DFT results

Formula; Space group; Functional; Remark; Result
Sc2Te3; Fddd, orthorhombic; r²SCAN+rVV10; -; total magnetic moment per formula unit 0.00 μB
gadolinium orthoferrite (GdFeO3); -; revPBE+D3; in its own antiferromagnetic order; net magnetic moment 0.00 μB/formula unit
Pb2OS; P4/nmm, tetragonal; r²SCAN+rVV10; -; net magnetic moment 0.00 μB/formula unit
BS; P-62c; r²SCAN+D4; -; total magnetic moment 0.00 μB per formula unit
Co3Ni3GeSi5; Pmm2, orthorhombic; r²SCAN; another spin order may be lower; total magnetic moment 1.66 μB/formula unit
full-Heusler FeCo2In; -; r²SCAN; -; total magnetic moment 5.50 μB per formula unit
Li2Pr2Ge3; Cmcm, orthorhombic; r²SCAN; 4f moments left out; total magnetic moment per formula unit 0.00 μB
Na2Ca3Sb4; P-1, triclinic; r²SCAN+rVV10; -; magnetic moment 0.00 μB per formula unit
TeS4O14; P21/c, monoclinic; r²SCAN+D4; -; magnetic moment per formula unit 0.00 μB
Cr2FeGaN; P4/mmm, tetragonal; r²SCAN; other calculations of this phase find no net moment; total spin moment per formula unit 7.50 μB
MnGe3SSe3; Cm; PBEsol+U; not the ground state; net magnetic moment 5.00 μB/formula unit
Mn2NbAl; Fm-3m; r²SCAN; -; net moment 5.2 μB/formula unit